First-principles data

PBEsol gives rutile magnesium fluoride a unit-cell volume of 65.90 Å³ and a number of formula units Z of 2.